Compound & Symmetry & System & Theory & Remark & F binding energy (one added atom) [eV] \\
\hline
tetragonal TiHf2N3 & I4/mmm & fluorine interstitial defect (F_i) & r2SCAN meta-GGA & with the framework broken & 0.37 \\